crystal	space group	functional	result
Pd8In2S	Immm	r2SCAN	CIELAB lightness L* 79; CIELAB a* 3; color parameter b* 2; C*ab 4
PtSn2 (110)/lead selenide (100)	-	r2SCAN+rVV10	minimum interfacial distance 2.92 Å; interface dipole potential 0.11 eV